Simulation summary

compound & system & theory & 900 K Seebeck coefficient when doped to 1e+18 carriers per cubic centimeter [μV K⁻¹] & 900 K Seebeck coefficient when doped to 1e+19 carriers per cubic centimeter [μV K⁻¹] & 900 K Seebeck coefficient when doped to 1e+20 carriers per cubic centimeter [μV K⁻¹] \\
\hline
Suzuki-type Li₆MgBr₈ & electrons as charge carriers & HSE06 with spin–orbit coupling & -496 & -300 & -127 \\